When tetragonal La₂PbTe₄ in I4̄2d is calculated with HSE06 with spin-orbit coupling, the HSE06 spin-splitting energy ΔE at the CBM is 34 meV, the HSE06+SOC band gap is 1.28 eV, the VBM spin splitting (HSE06) is 0.000 meV, the E_g^dir − E_g (HSE06+SOC) is 0.01 eV and the valley splitting energy at the top of the valence band with the HSE06 hybrid functional is 0.000 meV. We ran r2SCAN meta-GGA on triclinic RhS₁₀Ti₅ in P1̄ and found that its C24 is 9.2 GPa, its C25 is -3.0 GPa, its C26 is -0.5 GPa, its C34 is 16.4 GPa, its C35 is 5.7 GPa and its C36 is -0.9 GPa. When orthorhombic Ge₂S₃ in Pnma is calculated with r2SCAN+rVV10, the C11 is 34.4 GPa, the C12 is 25.8 GPa, the C13 is 17.4 GPa, the C22 is 123 GPa, the C23 is 19.5 GPa and the C33 is 30.1 GPa. We ran r2SCAN meta-GGA on hexagonal B₄NbY in P6/mmm and found that its product of resistivity and electron mean free path along the least favourable axis is 30.9 ×10⁻¹⁶ Ω m². We ran r2SCAN meta-GGA on LaMnCoP2 in F222 (remark: doubtful: it includes the strain energy of another functional's geometry) and found that its formation enthalpy is -0.96 eV/atom. We ran SCAN on orthorhombic As₂Mo in Cmc2₁ ((001) biaxial strain, ε = +2%) and found that its density of states within about 0.2 eV of the Fermi energy is 0.181 states/eV per atom. When monoclinic Al₁₄Mg₃O₂₄ in Cm is calculated with r2SCAN meta-GGA (remark: signs depend on the cell's orientation), the EO coefficient r13 is 0.11 pm/V, the EO coefficient r33 is 0.09 pm/V, the EO coefficient r53 is 0.07 pm/V, the EO coefficient r31 is 0.06 pm/V, the EO coefficient r42 is -0.06 pm/V and the EO coefficient r11 is -0.05 pm/V. When orthorhombic CuPd₂Pt₇Sb₂ in Cmmm is calculated with r2SCAN meta-GGA, the ε_2^inter(3 eV) is 13 and the ε_2^inter(5 eV) is 6.9.